DFT results

At the DFT-r2SCAN level, WFe4Ir (F-43m, no. 216) shows a W local moment of -0.73 μ_B, a Fe local moment of 2.51 μ_B and an Ir local moment of 0.33 μ_B.
According to DFT-r2SCAN, Y4Fe2InGe4 (C2/m, no. 12) has a Fe local moment of 2.81 μ_B and an In local moment of -0.03 μ_B.
According to DFT-r2SCAN, CuHgPuO5 (C2/c, no. 15) has a Cu local moment of -0.64 μ_B and a Pu local moment of 1.82 μ_B.
At the DFT-r2SCAN level, VFe4Ge (C2/m, no. 12) shows a V local moment of -1.36 μ_B and a Ge local moment of -0.05 μ_B.
At the DFT-r2SCAN level, Na3Mn3CrS8 (R-3m, no. 166) shows a Mn local moment of 3.61 μ_B and a Cr local moment of 2.75 μ_B.
According to DFT-r2SCAN, Sc4Zr (I4/m) has a Sc local moment of 0.11 μ_B and a Zr local moment of -0.38 μ_B.
According to r2SCAN+U, Mg2CoV2O8 (Cmce, no. 64) has a Co local moment of 2.59 μ_B and a V local moment of 0.04 μ_B.
According to r2SCAN+rVV10, Cr2TaSe6 (C2/m, no. 12) has a Cr local moment of 2.76 μ_B and a Ta local moment of 0.09 μ_B.
At the r2SCAN+U level, KMg4Mn6O15 (Im-3m, no. 229) shows a Mn local moment of 3.09 μ_B.
At the DFT-r2SCAN level, Y2Zr3Ga4 (P21/c, no. 14) shows an Y local moment of 0.08 μ_B.
According to r2SCAN+U, LiSr3MoO6 (C2/c, no. 15) has a Mo local moment of 0.52 μ_B.
According to DFT-r2SCAN, Ni6AgAl (P4/mmm, no. 123) has an Al local moment of -0.03 μ_B.